{"formula": "Au3 Ba8 Ni1", "sg": "C222", "xc": "r²SCAN", "density of states at the Fermi energy including spin-orbit interaction [per eV per atom]": 0.74}
{"formula": "Al2 B2 Ca1 O7", "sg": "R3̄c", "case": "migration of the Ca interstitial, ion charge: 2, path: the easiest", "xc": "r2SCAN on a learned potential's paths", "barrier height for migration [eV]": 1.11}
{"formula": "Hf1 Sn2", "sg": "Cmcm", "xc": "r²SCAN", "cell volume per atom [Å³/atom]": 22.7}
{"formula": "Ag1 Cu3 Ru2", "sg": "Amm2", "case": "P = 3 GPa", "xc": "PET-OMat-S (machine-learned potential)", "cell volume per atom [Å³/atom]": 13.5}
{"formula": "CoSeO₄·5H₂O", "sg": "P1̄", "xc": "r2SCAN+U+rVV10 shifted to the HSE06 gap", "refractive index in the long-wavelength limit": 1.60, "electronic dielectric constant": 2.56, "refractive index at 589 nm": 1.62, "Δn (long-wavelength limit)": 0.017, "birefringence at 589 nm": 0.018, "V-number": 54}
{"formula": "NiPtCl6", "sg": "P-31c", "xc": "r2SCAN+U+rVV10 shifted to the HSE06 gap", "real part of the refractive index at 589 nm with the electric field perpendicular to c": 2.29, "c-axis refractive index at 589 nm": 2.21}
{"formula": "SrCu3Ge4O12", "sg": "Im-3", "case": "+2% biaxial strain in the (001) plane, other dimensions held", "xc": "PBEsol+DMFT", "largest long-lived d-shell local moment in the paramagnetic state [Bohr magnetons]": 0.900, "largest instantaneous d-shell magnetic moment [Bohr magnetons]": 0.958}
{"formula": "Cr1 K1 O4 Sr1", "sg": "Pnma", "xc": "r2SCAN+U", "remark": "elastically unstable", "second-order elastic constant C44 [GPa]": -12.1, "second-order elastic constant C55 [GPa]": 33.0, "second-order elastic constant C66 [GPa]": 27.4}